At the r2SCAN meta-GGA level, Y2Cu2SnSi (P-6m2) shows an Im ε_inter at ħω = 0.5 eV of 12, an Im ε_inter at ħω = 0.75 eV of 16, an Im ε_inter at ħω = 1 eV of 62, an Im ε_inter at ħω = 1.25 eV of 26, an Im ε_inter at ħω = 1.5 eV of 26 and an Im ε_inter at ħω = 2 eV of 12.